Simulation summary

## NbPdZn₂, thin film exposing the (110) face, about 8 Å thick, orientation given in the ordered crystal's axes, with titanium in place of the outermost niobium
BLYP results
total magnetic moment per atom: 0.11 μB per atom

## ScTiGe₄ (No. 38)
r2SCAN results
total magnetic moment per atom: 0.00 μB per atom

## MnGa (P213), on the lattice of MnSi
PBEsol results
total magnetic moment per atom: 0.70 μB per atom

## La₄SnBi₂ (No. 122)
r2SCAN+rVV10 results
total magnetic moment per atom: 0.26 μB per atom

## EuCdSn (101̄0) surface (No. 186), 16.9 Å thin film
HISS results
total magnetic moment per atom: 2.43 μB per atom

## LaCoGaN (No. 129)
r2SCAN results
total magnetic moment per atom: 0.00 μB per atom

## Cr₃Zn₃O₈ (No. 166), 120° spin structure
LDA results
total magnetic moment per atom: 0.00 μB per atom

## ZnGaON (No. 156)
HSEsol results
total magnetic moment per atom: 0.00 μB per atom